Task: estimate the r2SCAN result for the (10-11) face of barium tin telluride BaSnTe₂ [No. 166].
Answer: γ_surf 0.3 J m⁻²

Q: What does r2SCAN give for the Ba-Mg-Zn compound Ba₅Mg₄Zn₄ [No. 87]?
A: The Mg-site Vzz is -0.52 ×10²¹ V/m², the EFG asymmetry parameter η at the Mg site is 0.77, the Mg quadrupolar coupling magnitude is 2.53 MHz, the maximum magnesium nuclear quadrupole resonance (NQR) frequency is 0.694 MHz, the Zn-site Vzz is 3.83 ×10²¹ V/m² and the EFG asymmetry parameter η at the Zn site is 0.27.

Task: estimate the r2SCAN result for the copper scandium aluminum oxide Cu₂ScAlO₄ [No. 164].
Answer: in-plane (ab) hole effective mass 1.9 mₑ and c-axis hole mass mh,c 10 mₑ

Task: estimate the Boltzmann equation in the hybrid HSE06 result for the indium titanium oxide In₂TiO₅ [No. 62] (temperature: 300).
Answer: average lattice thermal conductivity at room temperature from the Boltzmann transport equation (HSE06) 4.95 W m⁻¹ K⁻¹, phonon thermal conductivity κph in the direction where it is lowest, from the Boltzmann equation with HSE06 at room temperature 4.12 W m⁻¹ K⁻¹, ratio of κL along the most conductive direction to that along the least conductive at room temperature (Boltzmann transport, HSE06) 1.39, mean relative phonon linewidth at room temperature (BTE, HSE06) 3.68 % and coherence (tunnelling) conductivity normalised to total κL at room temperature (HSE06 + BTE) 16.63 %

Q: What does PBEsol+U give for Ca2Ag2Al [Immm]?
A: The average DOS within approximately ±0.2 eV of the Fermi level is 0.468 states/eV per atom.

Task: estimate the r2SCAN+rVV10 with HSE06 band edges result for trigonal HfTe₂(0001) deposited on monoclinic Al₂O₃(100) (remark: this method failed a lab check: a barrier's change between two metals on one substrate).
Answer: n-type SBH 3.60 eV and p-type SBH 3.03 eV

Task: estimate the r2SCAN result for Tl2PaTaO8 [Cmmm].
Answer: formation energy relative to the convex hull 43 meV/atom, atomisation energy per atom 5.76 eV per atom, ρ 9.31 g cm⁻³ and SOC-corrected formation energy -2.310 eV per atom

Task: estimate the BEEF-vdW result for LuMoO₄I [No. 12].
Answer: average electron effective mass 1.40 mₑ

Q: What does HSE06 give for the potassium bismuth tantalum oxide K₄BiTa₃O₁₂ [No. 229]?
A: The computed VBM–CBM gap is 2.3 eV.

Task: estimate the r2SCAN result for SbSiTe3 [R-3].
Answer: orientationally averaged clamped-ion permittivity 15.60, average static dielectric constant 32.5, mean energy ⟨ħω⟩ of the polar phonon modes 17 meV and mean phonon energy 17 meV

Q: What does HSE06 give for KSn2MoF8 [P-1]?
A: The computed smallest valence-to-conduction band separation at the same k-point is 3.66 eV.

Task: estimate the r2SCAN result for the Cr-Pd-Cu compound CrPd₂Cu [No. 123].
Answer: magnetic moment per atom 0.0 μ_B/atom